Computed values

## ThHfO4 [I4_1/a]
HSE06 hybrid DFT results
cell volume (Z = 4): 320.9 Å³

## Ta2CN [P-6m2]
SCAN results
cell volume (4 atoms): 43.93 Å³

## cubic double perovskite MgSr2TeO6
PET-OMAD-S (machine-learned potential) results
cell volume: 509.6 Å³
number of formula units Z: 4

## Cs3RbPt2Cl12 [P-4m2]
r2SCAN meta-GGA results
cell volume: 539.1 Å³
number of formula units Z: 1
volume per atom: 29.95 Å³

## KUF6 [R-3]
SevenNet-0 (machine-learned potential) results
cell volume (hexagonal axes): 430.6 Å³
number of atoms in the cell: 24
volume per atom: 17.94 Å³

## BaAlGeH [P3m1]
PET-OMAD-S (machine-learned potential) results
cell volume: 83.02 Å³
number of formula units Z: 1
volume per atom: 20.75 Å³

## Ru2RhNi2Co5 [R-3m]
r2SCAN meta-GGA results
cell volume (hexagonal axes): 367.1 Å³
number of atoms in the cell: 30

## BiTaTe4 [P-6m2]
rev-vdW-DF2 results
cell volume: 180.0 Å³
number of formula units Z: 1